Computed values

When NbMnSi (P-62m, No. 189) is calculated with r2SCAN, the vibrational entropy (50 K) is 2.7 J/(mol K), the vibrational entropy (100 K) is 15.9 J/(mol K), the vibrational entropy (200 K) is 46.8 J/(mol K), the vibrational entropy (298 K) is 71.4 J/(mol K), the vibrational entropy (600 K) is 120.0 J/(mol K) and the vibrational entropy (1000 K) is 157.2 J/(mol K). We ran r²SCAN+rVV10 on Pt2S3 (R-3m, No. 166) and found that its vibrational entropy (50 K) is 11.0 J/(mol K), its vibrational entropy (100 K) is 37.5 J/(mol K), its vibrational entropy (200 K) is 91.5 J/(mol K), its vibrational entropy (298 K) is 133.0 J/(mol K), its vibrational entropy (600 K) is 214.5 J/(mol K) and its vibrational entropy (1000 K) is 277.0 J/(mol K). We ran r2SCAN on RbZnBe3F9 (P-6c2, No. 188) and found that its vibrational entropy (50 K) is 35 J/(mol K), its vibrational entropy (100 K) is 99 J/(mol K), its vibrational entropy (200 K) is 218 J/(mol K), its vibrational entropy (298 K) is 312 J/(mol K), its vibrational entropy (600 K) is 517 J/(mol K) and its vibrational entropy (1000 K) is 685 J/(mol K). When A15 V3Ir is calculated with r2SCAN, the vibrational entropy (50 K) is 4.8 J/(mol K), the vibrational entropy (100 K) is 24.8 J/(mol K), the vibrational entropy (200 K) is 70.4 J/(mol K), the vibrational entropy (298 K) is 104.4 J/(mol K), the vibrational entropy (600 K) is 170.4 J/(mol K) and the vibrational entropy (1000 K) is 220.8 J/(mol K). We ran r2SCAN on Eu2Cu6P5 (I4/mmm, No. 139) and found that its vibrational entropy (50 K) is 51 J/(mol K), its vibrational entropy (100 K) is 156 J/(mol K), its vibrational entropy (200 K) is 325 J/(mol K), its vibrational entropy (298 K) is 441 J/(mol K), its vibrational entropy (600 K) is 659 J/(mol K) and its vibrational entropy (1000 K) is 823 J/(mol K). We ran r²SCAN+rVV10 on PbSnS3 (Pnma) and found that its vibrational entropy (50 K) is 27.5 J/(mol K), its vibrational entropy (100 K) is 65.5 J/(mol K), its vibrational entropy (200 K) is 129.5 J/(mol K), its vibrational entropy (298 K) is 174.0 J/(mol K), its vibrational entropy (600 K) is 257.5 J/(mol K) and its vibrational entropy (1000 K) is 320.5 J/(mol K). We ran r2SCAN on RbNd2CuS4 (Cmcm, No. 63) and found that its vibrational entropy (50 K) is 36.0 J/(mol K), its vibrational entropy (100 K) is 104.0 J/(mol K), its vibrational entropy (200 K) is 211.2 J/(mol K), its vibrational entropy (298 K) is 283.2 J/(mol K), its vibrational entropy (600 K) is 418.4 J/(mol K) and its vibrational entropy (1000 K) is 519.2 J/(mol K). We ran r2SCAN on SrCr2As2 (I4/mmm, No. 139) and found that its vibrational entropy (50 K) is 21.0 J/(mol K), its vibrational entropy (100 K) is 64.0 J/(mol K), its vibrational entropy (200 K) is 132.0 J/(mol K), its vibrational entropy (298 K) is 178.0 J/(mol K), its vibrational entropy (600 K) is 262.5 J/(mol K) and its vibrational entropy (1000 K) is 325.5 J/(mol K). We ran r²SCAN+rVV10 on MnC10O2N8H8 (P-1) and found that its vibrational entropy (50 K) is 44 J/(mol K), its vibrational entropy (100 K) is 122 J/(mol K), its vibrational entropy (200 K) is 267 J/(mol K), its vibrational entropy (298 K) is 389 J/(mol K), its vibrational entropy (600 K) is 679 J/(mol K) and its vibrational entropy (1000 K) is 954 J/(mol K). We ran r2SCAN on YMgAl (P-62m) and found that its vibrational entropy (50 K) is 6.6 J/(mol K), its vibrational entropy (100 K) is 26.4 J/(mol K), its vibrational entropy (200 K) is 63.9 J/(mol K), its vibrational entropy (298 K) is 90.6 J/(mol K), its vibrational entropy (600 K) is 140.7 J/(mol K) and its vibrational entropy (1000 K) is 178.5 J/(mol K). When K2P2O5F2 (C2/c) is calculated with r2SCAN, the vibrational entropy (50 K) is 34 J/(mol K), the vibrational entropy (100 K) is 94 J/(mol K), the vibrational entropy (200 K) is 187 J/(mol K), the vibrational entropy (298 K) is 258 J/(mol K), the vibrational entropy (600 K) is 411 J/(mol K) and the vibrational entropy (1000 K) is 540 J/(mol K). When clinopyroxene CaMnGe2O6 is calculated with r²SCAN+U, the vibrational entropy (50 K) is 10 J/(mol K), the vibrational entropy (100 K) is 46 J/(mol K), the vibrational entropy (200 K) is 126 J/(mol K), the vibrational entropy (298 K) is 194 J/(mol K), the vibrational entropy (600 K) is 342 J/(mol K) and the vibrational entropy (1000 K) is 463 J/(mol K). We ran r2SCAN on LuAlO3 (Pnma, No. 62) and found that its vibrational entropy (50 K) is 5.0 J/(mol K), its vibrational entropy (100 K) is 18.0 J/(mol K), its vibrational entropy (200 K) is 50.5 J/(mol K), its vibrational entropy (298 K) is 82.0 J/(mol K), its vibrational entropy (600 K) is 154.5 J/(mol K) and its vibrational entropy (1000 K) is 215.0 J/(mol K). We ran r2SCAN on MgPtSc2O6 (R-3, No. 148) and found that its vibrational entropy (50 K) is 6 J/(mol K), its vibrational entropy (100 K) is 30 J/(mol K), its vibrational entropy (200 K) is 99 J/(mol K), its vibrational entropy (298 K) is 164 J/(mol K), its vibrational entropy (600 K) is 311 J/(mol K) and its vibrational entropy (1000 K) is 432 J/(mol K). We ran r²SCAN+rVV10 on NH4Be2(BO3)F2 (R3, No. 146) and found that its vibrational entropy (50 K) is 9 J/(mol K), its vibrational entropy (100 K) is 35 J/(mol K), its vibrational entropy (200 K) is 96 J/(mol K), its vibrational entropy (298 K) is 152 J/(mol K), its vibrational entropy (600 K) is 289 J/(mol K) and its vibrational entropy (1000 K) is 416 J/(mol K). We ran r2SCAN on Sr3BiO3Cl3 (Pnma, No. 62) and found that its vibrational entropy (50 K) is 43 J/(mol K), its vibrational entropy (100 K) is 120 J/(mol K), its vibrational entropy (200 K) is 242 J/(mol K), its vibrational entropy (298 K) is 327 J/(mol K), its vibrational entropy (600 K) is 491 J/(mol K) and its vibrational entropy (1000 K) is 616 J/(mol K).